Calculated properties

KGeIO6 [P312] was studied in r2SCAN shifted to the HSE06 gap, where its RI at 589 nm (polarization ⊥ c) equals 1.78 and its n (E ∥ c, λ = 589 nm) equals 1.70.
C10H22MgO2 [C2/c] was studied in r2SCAN+rVV10 shifted to the HSE06 gap, where its refractive index (589 nm, nearly ⊥ ab plane) equals 1.60, its refractive index at 589 nm for light polarized at 5° to a equals 1.62 and its refractive index along the b axis at 589 nm equals 1.64.
C10H20Br2GeS4 [P2/c] was studied in r2SCAN+rVV10 shifted to the HSE06 gap, where its refractive index along the b axis at 589 nm equals 1.85, its n (λ = 589 nm, E at 11° to c) equals 1.88 and its refractive index at 589 nm for light polarized at 33° to a equals 1.98.
Pb4InSb3O13 [R3m] was studied in r2SCAN shifted to the HSE06 gap, where its RI at 589 nm (polarization ⊥ c) equals 2.27 and its n (E ∥ c, λ = 589 nm) equals 2.29.
Within r2SCAN+rVV10 shifted to the HSE06 gap, C4H6N7NaO2 [P21/c] is found to have a refractive index along the b axis at 589 nm of 1.58, a refractive index at 589 nm for light polarized at 12° to a of 1.79 and a n (λ = 589 nm, E at 12° to c) of 1.84.
Within r2SCAN+rVV10 shifted to the HSE06 gap, CsCuPS4 [I4/mcm] is found to have a RI at 589 nm (polarization ⊥ c) of 1.88 and a n (E ∥ c, λ = 589 nm) of 2.73.
Within r2SCAN shifted to the HSE06 gap + SOC, BiMgS2Br [C2/m] is found to have a n (λ = 589 nm, E at 37° to c) of 2.67, a refractive index at 589 nm for light polarized at 39° to a of 3.03 and a refractive index along the b axis at 589 nm of 3.12.
Bi2In4S9 [P21/m] was studied in r2SCAN shifted to the HSE06 gap + SOC, where its n (E ∥ c, λ = 589 nm) equals 3.22, its refractive index along a* (λ = 589 nm) equals 3.32 and its refractive index along the b axis at 589 nm equals 3.40.
Rb2CaUTe4 [P2/m] was studied in r2SCAN+rVV10 shifted to the HSE06 gap, where its n (λ = 589 nm, E at 28° to c) equals 2.40, its refractive index along the b axis at 589 nm equals 2.65 and its refractive index at 589 nm for light polarized at 11° to a equals 2.75.
CsCdIBr2 [P21/m] was studied in r2SCAN+rVV10 shifted to the HSE06 gap, where its refractive index along the b axis at 589 nm equals 1.87, its refractive index (589 nm, nearly ⊥ ab plane) equals 1.90 and its refractive index at 589 nm for light polarized at 4° to a equals 1.96.
Within r2SCAN+U shifted to the HSE06 gap, szomolnokite (FeSO4·H2O) is found to have a n (λ = 589 nm, E at 53° to c) of 1.63, a refractive index along the b axis at 589 nm of 1.66 and a refractive index at 589 nm for light polarized at 26° to a of 1.70. In experiments on FeSO4·H2O (C2/c), the refractive index is 1.623 (szomolnokite, at 589 nm).
Within r2SCAN+rVV10 shifted to the HSE06 gap, TaOI2Br [C2/m] is found to have a refractive index along the b axis at 589 nm of 2.61, a n (λ = 589 nm, E at 12° to c) of 2.74 and a refractive index at 589 nm for light polarized at 21° to a of 3.17.
Eu2MgWO6 [I4/m] was studied in r2SCAN shifted to the HSE06 gap, where its RI at 589 nm (polarization ⊥ c) equals 1.21 and its n (E ∥ c, λ = 589 nm) equals 1.12.
Within r2SCAN+U shifted to the HSE06 gap, Ba2HfMoO6 [I4/mmm] is found to have a RI at 589 nm (polarization ⊥ c) of 2.35 and a n (E ∥ c, λ = 589 nm) of 2.29.
Within r2SCAN+U shifted to the HSE06 gap, Li2InVF6 [P1] is found to have a refractive index at 589 nm in a direction 44° from the b axis of 1.60, a refractive index at 589 nm in a direction 54° from the b axis of 1.63 and a n (λ = 589 nm, E at 24° to c) of 1.64.
Li2CdCrCl6 [P1] was studied in r2SCAN+U shifted to the HSE06 gap, where its refractive index at 589 nm nearly parallel to a* equals 1.78, its n (λ = 589 nm, E at 10° to c) equals 1.80 and its refractive index at 589 nm in a direction 36° from the b axis equals 1.82.
Within r2SCAN shifted to the HSE06 gap, KNi2Se3 [R-3m] is found to have a RI at 589 nm (polarization ⊥ c) of 4.37 and a n (E ∥ c, λ = 589 nm) of 2.74.
KSrBP2O8 [Cc] was studied in r2SCAN shifted to the HSE06 gap, where its refractive index (589 nm, nearly ⊥ ab plane) equals 1.56, its refractive index at 589 nm for light polarized at 9° to a equals 1.57 and its refractive index along the b axis at 589 nm equals 1.58.
Fr2EuH4 [I4/mmm] was studied in r2SCAN+rVV10 shifted to the HSE06 gap, where its RI at 589 nm (polarization ⊥ c) equals 1.77 and its n (E ∥ c, λ = 589 nm) equals 2.07.
Na2NbBr6 [R-3] was studied in r2SCAN+rVV10 shifted to the HSE06 gap, where its RI at 589 nm (polarization ⊥ c) equals 1.85 and its n (E ∥ c, λ = 589 nm) equals 1.70.
C9H10ClFO2S [P-1] was studied in r2SCAN+rVV10 shifted to the HSE06 gap, where its refractive index at 589 nm for light polarized at 55° to a equals 1.58, its refractive index at 589 nm in a direction 42° from the b axis equals 1.78 and its n (λ = 589 nm, E at 29° to c) equals 1.90.
Rb2NpO2F4 [C2/m] was studied in r2SCAN shifted to the HSE06 gap, where its n (λ = 589 nm, E at 35° to c) equals 1.53, its refractive index along the b axis at 589 nm equals 1.55 and its refractive index at 589 nm for light polarized at 37° to a equals 1.70.
Within r2SCAN+rVV10 shifted to the HSE06 gap, KNaS2 [P-62m] is found to have a RI at 589 nm (polarization ⊥ c) of 1.76 and a n (E ∥ c, λ = 589 nm) of 2.09.
C11H12N4O3S [P-1] was studied in r2SCAN+rVV10 shifted to the HSE06 gap, where its refractive index at 589 nm for light polarized at 42° to a equals 1.58, its refractive index at 589 nm in a direction 55° from the b axis equals 1.96 and its refractive index at 589 nm in a direction 42° from the b axis equals 2.07.